Calculated properties

crystal & space group & functional & result \\
\hline
Zn$_{2}$ICl$_{3}$ & Pmm2 & r²SCAN+rVV10 & V$_{zz}$ at the I nucleus -45.4 ×10²¹ V/m²; quadrupole asymmetry parameter for iodine 0.14; magnitude of the I quadrupole coupling constant 755 MHz; highest ν$_{NQR}$(I) 226 MHz \\
Nb6VNi & I4/mmm & DFT (r2SCAN) & V$_{zz}$ at the V nucleus -5.84 ×10²¹ V/m²; quadrupole asymmetry parameter for vanadium 0.03; magnitude of the V quadrupole coupling constant 7.35 MHz; highest ν$_{NQR}$(V) 1.57 MHz; V$_{zz}$ at the Ni nucleus -1.58 ×10²¹ V/m²; quadrupole asymmetry parameter for nickel 0.03 \\
LiPd$_{2}$In & I4/mmm & DFT (r2SCAN) & V$_{zz}$ at the Li nucleus -0.08 ×10²¹ V/m²; quadrupole asymmetry parameter for lithium 0.00; magnitude of the Li quadrupole coupling constant 0.075 MHz; highest ν$_{NQR}$(Li) 0.037 MHz; V$_{zz}$ at the Pd nucleus 5.62 ×10²¹ V/m²; quadrupole asymmetry parameter for palladium 0.00 \\
Eu$_{4}$Ir & I4$_{1}$/amd & DFT (r2SCAN) & V$_{zz}$ at the Eu nucleus -5.82 ×10²¹ V/m²; quadrupole asymmetry parameter for europium 0.86; magnitude of the Eu quadrupole coupling constant 127 MHz; highest ν$_{NQR}$(Eu) 34.4 MHz \\
Tl$_{2}$Mn$_{2}$TiTe$_{6}$ & C2/m & r²SCAN+rVV10 & V$_{zz}$ at the Tl nucleus -8.34 ×10²¹ V/m²; quadrupole asymmetry parameter for thallium 0.38; V$_{zz}$ at the Mn nucleus 0.61 ×10²¹ V/m²; quadrupole asymmetry parameter for manganese 0.76; magnitude of the Mn quadrupole coupling constant 4.89 MHz; highest ν$_{NQR}$(Mn) 1.34 MHz \\
Ag$_{4}$SF$_{2}$ & P2$_{1}$/m & DFT (r2SCAN) & V$_{zz}$ at the S nucleus 7.24 ×10²¹ V/m²; quadrupole asymmetry parameter for sulfur 0.98; magnitude of the S quadrupole coupling constant 12.2 MHz; highest ν$_{NQR}$(S) 6.98 MHz \\
barium carbonate & R3m & DFT (r2SCAN) & V$_{zz}$ at the O nucleus 11.4 ×10²¹ V/m²; quadrupole asymmetry parameter for oxygen 0.95; magnitude of the O quadrupole coupling constant 7.05 MHz; highest ν$_{NQR}$(O) 1.88 MHz \\
TlHgZrF$_{7}$ & Cmcm & DFT (r2SCAN) & V$_{zz}$ at the Tl nucleus -5.59 ×10²¹ V/m²; quadrupole asymmetry parameter for thallium 0.78; V$_{zz}$ at the Zr nucleus 1.44 ×10²¹ V/m²; quadrupole asymmetry parameter for zirconium 0.90; magnitude of the Zr quadrupole coupling constant 6.11 MHz; highest ν$_{NQR}$(Zr) 1.64 MHz \\
Mn$_{3}$As & Cmcm & DFT (r2SCAN) & V$_{zz}$ at the As nucleus -2.19 ×10²¹ V/m²; quadrupole asymmetry parameter for arsenic 0.09; magnitude of the As quadrupole coupling constant 16.4 MHz; highest ν$_{NQR}$(As) 8.23 MHz \\
Pd$_{5}$AuP & P4/mmm & DFT (r2SCAN) & V$_{zz}$ at the P nucleus 0.91 ×10²¹ V/m²; quadrupole asymmetry parameter for phosphorus 0.00 \\
Y$_{4}$CuZn$_{2}$Al & R$\bar{3}$m & DFT (r2SCAN) & V$_{zz}$ at the Cu nucleus 1.35 ×10²¹ V/m²; quadrupole asymmetry parameter for copper 0.00; magnitude of the Cu quadrupole coupling constant 7.18 MHz; highest ν$_{NQR}$(Cu) 3.59 MHz; V$_{zz}$ at the Zn nucleus -0.05 ×10²¹ V/m²; quadrupole asymmetry parameter for zinc 0.00 \\
Li3ZnNb4O12 & P1 & DFT (r2SCAN) & V$_{zz}$ at the Zn nucleus 6.31 ×10²¹ V/m²; quadrupole asymmetry parameter for zinc 0.02; magnitude of the Zn quadrupole coupling constant 18.6 MHz; highest ν$_{NQR}$(Zn) 5.58 MHz \\
CuZn$_{2}$Ga$_{8}$ & C2/m & DFT (r2SCAN) & V$_{zz}$ at the Cu nucleus -0.80 ×10²¹ V/m²; quadrupole asymmetry parameter for copper 0.27; magnitude of the Cu quadrupole coupling constant 4.24 MHz; highest ν$_{NQR}$(Cu) 2.14 MHz; V$_{zz}$ at the Zn nucleus 4.41 ×10²¹ V/m²; quadrupole asymmetry parameter for zinc 0.39 \\
Sc6GaSe3S2 & C2/m & DFT (r2SCAN) & V$_{zz}$ at the Ga nucleus 3.17 ×10²¹ V/m²; quadrupole asymmetry parameter for gallium 0.21; magnitude of the Ga quadrupole coupling constant 13.1 MHz; highest ν$_{NQR}$(Ga) 6.61 MHz; V$_{zz}$ at the S nucleus 0.25 ×10²¹ V/m²; quadrupole asymmetry parameter for sulfur 0.92 \\
BaCaTaN$_{3}$ & Cmcm & DFT (r2SCAN) & V$_{zz}$ at the Ba nucleus 15.9 ×10²¹ V/m²; quadrupole asymmetry parameter for barium 0.25; magnitude of the Ba quadrupole coupling constant 91.0 MHz; highest ν$_{NQR}$(Ba) 45.9 MHz; V$_{zz}$ at the Ca nucleus 1.98 ×10²¹ V/m²; quadrupole asymmetry parameter for calcium 1 \\
Rb2KGaSb2 & Ibam & r²SCAN+rVV10 & V$_{zz}$ at the Rb nucleus -5.10 ×10²¹ V/m²; quadrupole asymmetry parameter for rubidium 0.39; magnitude of the Rb quadrupole coupling constant 16.5 MHz; highest ν$_{NQR}$(Rb) 8.44 MHz; V$_{zz}$ at the K nucleus 2.47 ×10²¹ V/m²; quadrupole asymmetry parameter for potassium 0.97 \\